Simulation summary

crystal; space group; system; theory; result
IrNiCu; I4mm; -; PBEsol+DMFT; calculated band-gap energy 0.00 eV
Ta2ReSi; P4_2/nbc; (210) surface plane; r2SCAN meta-GGA; surface energy σ 2.71 J/m²
YMg3Pd2; P6/mmm; -; r2SCAN meta-GGA; "spectral reflectance R(λ) at 450 nm 45 %; spectral reflectance R(λ) at 550 nm 57 %; spectral reflectance R(λ) at 633 nm 72 %; spectral reflectance R(λ) at 650 nm 74 %"
Mn3PtB; Pm-3m; -; r2SCAN meta-GGA; "crystal density 9.33 g/cm3; decomposition energy (negative if stable) 336 meV/atom; cohesive energy 4.51 eV per atom; electronic density of states at the Fermi level N(EF) 0.51 per eV per atom"
BiCuVO6; P-1; -; r2SCAN+rVV10; "crystal density 5.97 g/cm3; decomposition energy (negative if stable) 68 meV/atom; cohesive energy 4.76 eV per atom; electronic density of states at the Fermi level N(EF) 0.02 per eV per atom"
Ti3NbZn; C2/m; -; r2SCAN meta-GGA; net magnetic moment μ 0.00 μ_B/atom
CdSeO4·H2O; P2_1/c; 300 K; r2SCAN meta-GGA; "lattice thermal conductivity along the a axis 1.5 W/(m K); phonon thermal conductivity along b 1.6 W/(m K); c-axis lattice thermal conductivity 1.2 W/(m K)"
Mg5Zn; Amm2; +3% equibiaxial strain in (100); HISS; calculated band-gap energy 0.00 eV